When Mn3OCl5 (space group P-1) is calculated with r²SCAN+U+rVV10, the occupation n_3d per Mn atom is 5.1, the Mn 3d-band center vs. VBM (occupied states) is -3.22 eV, the occupation n_2p per O atom is 5.1, the O 2p-band center vs. VBM (occupied states) is -2.86 eV, the occupation n_3p per Cl atom is 5.6 and the Cl 3p-band center vs. VBM (occupied states) is -2.87 eV.

We ran r2SCAN on SmCdGa (space group P-62m) (remark: without LO-TO splitting) and found that its ω_max(Γ) is 170 cm⁻¹.